First-principles data

Compound	Space group	Method	Unit cell volume [Å³]	Number of atoms in the cell
aluminum niobate	F-43m, no. 216	SevenNet-0 (machine-learned potential)	586.9	24